Computed values

Pu2C3-type Y<sub>2</sub>C<sub>3</sub> | DFT-r2SCAN | imaginary part of the interband dielectric function at 0.5 eV: 47 | imaginary part of the interband dielectric function at 0.75 eV: 50 | imaginary part of the interband dielectric function at 1 eV: 46 | imaginary part of the interband dielectric function at 1.25 eV: 30 | imaginary part of the interband dielectric function at 1.5 eV: 30 | imaginary part of the interband dielectric function at 2 eV: 9.1
Zr<sub>2</sub>TiIr<sub>2</sub> (Immm, orthorhombic) | DFT-r2SCAN | imaginary part of the interband dielectric function at 3 eV: 17 | imaginary part of the interband dielectric function at 5 eV: 11
LaNiPdGa<sub>2</sub> (P4/nmm, tetragonal) | DFT-r2SCAN | imaginary part of the interband dielectric function at 3 eV: 9.0 | imaginary part of the interband dielectric function at 5 eV: 5.9
MoRh<sub>6</sub>Zn (P4/mmm, tetragonal) | DFT-r2SCAN | imaginary part of the interband dielectric function at 0.5 eV: 100 | imaginary part of the interband dielectric function at 0.75 eV: 79 | imaginary part of the interband dielectric function at 1 eV: 77 | imaginary part of the interband dielectric function at 1.25 eV: 68 | imaginary part of the interband dielectric function at 1.5 eV: 52 | imaginary part of the interband dielectric function at 2 eV: 56
La3Pt4In4 (Immm) | DFT-r2SCAN | imaginary part of the interband dielectric function at 3 eV: 14 | imaginary part of the interband dielectric function at 5 eV: 7.5
La<sub>3</sub>Ti<sub>2</sub>N<sub>6</sub> (I4/mmm, tetragonal) | DFT-r2SCAN | imaginary part of the interband dielectric function at 3 eV: 5.9 | imaginary part of the interband dielectric function at 5 eV: 8.1
AuTeSe (P3m1, trigonal) | r²SCAN+rVV10 | imaginary part of the interband dielectric function at 0.5 eV: 156 | imaginary part of the interband dielectric function at 0.75 eV: 66 | imaginary part of the interband dielectric function at 1 eV: 65 | imaginary part of the interband dielectric function at 1.25 eV: 47 | imaginary part of the interband dielectric function at 1.5 eV: 23 | imaginary part of the interband dielectric function at 2 eV: 9.9
BaCa<sub>2</sub>MgPd (P4/mmm, tetragonal) | DFT-r2SCAN | imaginary part of the interband dielectric function at 3 eV: 4.7 | imaginary part of the interband dielectric function at 5 eV: 3.1
Ti2AgAl (P4/mmm) | DFT-r2SCAN | imaginary part of the interband dielectric function at 0.5 eV: 50 | imaginary part of the interband dielectric function at 0.75 eV: 35 | imaginary part of the interband dielectric function at 1 eV: 31 | imaginary part of the interband dielectric function at 1.25 eV: 30 | imaginary part of the interband dielectric function at 1.5 eV: 22 | imaginary part of the interband dielectric function at 2 eV: 19
Hf<sub>2</sub>CP (R-3m, rhombohedral) | DFT-r2SCAN | imaginary part of the interband dielectric function at 0.5 eV: 5.4 | imaginary part of the interband dielectric function at 0.75 eV: 7.2 | imaginary part of the interband dielectric function at 1 eV: 8.6 | imaginary part of the interband dielectric function at 1.25 eV: 7.3 | imaginary part of the interband dielectric function at 1.5 eV: 6.6 | imaginary part of the interband dielectric function at 2 eV: 11
CaLa<sub>3</sub>Ag<sub>4</sub> (P4/mmm, tetragonal) | DFT-r2SCAN | imaginary part of the interband dielectric function at 0.5 eV: 64 | imaginary part of the interband dielectric function at 0.75 eV: 38 | imaginary part of the interband dielectric function at 1 eV: 30 | imaginary part of the interband dielectric function at 1.25 eV: 16 | imaginary part of the interband dielectric function at 1.5 eV: 12 | imaginary part of the interband dielectric function at 2 eV: 11
V<sub>3</sub>W<sub>4</sub>Mo (P4/mmm, tetragonal) | DFT-r2SCAN | imaginary part of the interband dielectric function at 3 eV: 21 | imaginary part of the interband dielectric function at 5 eV: 23
Hf<sub>3</sub>S<sub>4</sub> (Cmmm, orthorhombic) | DFT-r2SCAN | imaginary part of the interband dielectric function at 0.5 eV: 12 | imaginary part of the interband dielectric function at 0.75 eV: 11 | imaginary part of the interband dielectric function at 1 eV: 21 | imaginary part of the interband dielectric function at 1.25 eV: 34 | imaginary part of the interband dielectric function at 1.5 eV: 14 | imaginary part of the interband dielectric function at 2 eV: 5.9
YZn<sub>3</sub>Mn<sub>4</sub>O<sub>12</sub> (Im-3, cubic) | r²SCAN+U | imaginary part of the interband dielectric function at 0.5 eV: 4.0 | imaginary part of the interband dielectric function at 0.75 eV: 2.5 | imaginary part of the interband dielectric function at 1 eV: 1.4 | imaginary part of the interband dielectric function at 1.25 eV: 2.1 | imaginary part of the interband dielectric function at 1.5 eV: 2.8 | imaginary part of the interband dielectric function at 2 eV: 4.7
Ti<sub>3</sub>Fe<sub>2</sub>Rh (P4/mmm, tetragonal) | DFT-r2SCAN | imaginary part of the interband dielectric function at 3 eV: 21 | imaginary part of the interband dielectric function at 5 eV: 12
Ba<sub>2</sub>Au<sub>4</sub>Ga<sub>3</sub>Bi (P-4m2, tetragonal) | DFT-r2SCAN | imaginary part of the interband dielectric function at 3 eV: 7.5 | imaginary part of the interband dielectric function at 5 eV: 6.8
VAlAsO (P4/nmm, tetragonal) | DFT-r2SCAN | imaginary part of the interband dielectric function at 3 eV: 11 | imaginary part of the interband dielectric function at 5 eV: 9.7
Sc<sub>5</sub>Ni<sub>4</sub>Pt (P4/mmm, tetragonal) | DFT-r2SCAN | imaginary part of the interband dielectric function at 0.5 eV: 13 | imaginary part of the interband dielectric function at 0.75 eV: 17 | imaginary part of the interband dielectric function at 1 eV: 14 | imaginary part of the interband dielectric function at 1.25 eV: 8.0 | imaginary part of the interband dielectric function at 1.5 eV: 7.1 | imaginary part of the interband dielectric function at 2 eV: 6.3
CaPt5Si3 (Cmcm) | DFT-r2SCAN | imaginary part of the interband dielectric function at 0.5 eV: 50 | imaginary part of the interband dielectric function at 0.75 eV: 34 | imaginary part of the interband dielectric function at 1 eV: 27 | imaginary part of the interband dielectric function at 1.25 eV: 22 | imaginary part of the interband dielectric function at 1.5 eV: 21 | imaginary part of the interband dielectric function at 2 eV: 18
Ta<sub>2</sub>V<sub>3</sub>Mn (P6<sub>3</sub>/mmc, hexagonal) | DFT-r2SCAN | imaginary part of the interband dielectric function at 3 eV: 21 | imaginary part of the interband dielectric function at 5 eV: 15
SrPd2Ge (R-3m) | DFT-r2SCAN | imaginary part of the interband dielectric function at 3 eV: 5.0 | imaginary part of the interband dielectric function at 5 eV: 5.4
HfTi2Ta (P4/mmm) | DFT-r2SCAN | imaginary part of the interband dielectric function at 0.5 eV: 61 | imaginary part of the interband dielectric function at 0.75 eV: 48 | imaginary part of the interband dielectric function at 1 eV: 56 | imaginary part of the interband dielectric function at 1.25 eV: 36 | imaginary part of the interband dielectric function at 1.5 eV: 24 | imaginary part of the interband dielectric function at 2 eV: 12
BaPd<sub>3</sub>Au<sub>9</sub> (C2/m, monoclinic) | DFT-r2SCAN | imaginary part of the interband dielectric function at 0.5 eV: 53 | imaginary part of the interband dielectric function at 0.75 eV: 43 | imaginary part of the interband dielectric function at 1 eV: 36 | imaginary part of the interband dielectric function at 1.25 eV: 26 | imaginary part of the interband dielectric function at 1.5 eV: 20 | imaginary part of the interband dielectric function at 2 eV: 14
Ag<sub>2</sub>Au<sub>3</sub>Ga (C2/c, monoclinic) | DFT-r2SCAN | imaginary part of the interband dielectric function at 3 eV: 6.4 | imaginary part of the interband dielectric function at 5 eV: 4.4
Sc<sub>2</sub>ZrIr (Pnma, orthorhombic) | DFT-r2SCAN | imaginary part of the interband dielectric function at 3 eV: 12 | imaginary part of the interband dielectric function at 5 eV: 7.9
La<sub>3</sub>YCu<sub>4</sub> (P4/mmm, tetragonal) | DFT-r2SCAN | imaginary part of the interband dielectric function at 3 eV: 8.8 | imaginary part of the interband dielectric function at 5 eV: 8.1
SrCoGa<sub>4</sub> (Pmma, orthorhombic) | DFT-r2SCAN | imaginary part of the interband dielectric function at 0.5 eV: 27 | imaginary part of the interband dielectric function at 0.75 eV: 20 | imaginary part of the interband dielectric function at 1 eV: 20 | imaginary part of the interband dielectric function at 1.25 eV: 29 | imaginary part of the interband dielectric function at 1.5 eV: 34 | imaginary part of the interband dielectric function at 2 eV: 26
Fe<sub>3</sub>Ni<sub>2</sub>Pd (Cmmm, orthorhombic) | DFT-r2SCAN | imaginary part of the interband dielectric function at 3 eV: 16 | imaginary part of the interband dielectric function at 5 eV: 5.6
Sc<sub>3</sub>Ni<sub>4</sub>Zn<sub>4</sub> (Immm, orthorhombic) | DFT-r2SCAN | imaginary part of the interband dielectric function at 0.5 eV: 106 | imaginary part of the interband dielectric function at 0.75 eV: 78 | imaginary part of the interband dielectric function at 1 eV: 48 | imaginary part of the interband dielectric function at 1.25 eV: 38 | imaginary part of the interband dielectric function at 1.5 eV: 29 | imaginary part of the interband dielectric function at 2 eV: 21
RhAl<sub>8</sub> (I4/mmm, tetragonal) | DFT-r2SCAN | imaginary part of the interband dielectric function at 3 eV: 17 | imaginary part of the interband dielectric function at 5 eV: 5.9
YMg3Cu8 (R3m) | DFT-r2SCAN | imaginary part of the interband dielectric function at 3 eV: 9.4 | imaginary part of the interband dielectric function at 5 eV: 5.0
YPtAu (I4mm, tetragonal) | DFT-r2SCAN | imaginary part of the interband dielectric function at 3 eV: 11 | imaginary part of the interband dielectric function at 5 eV: 13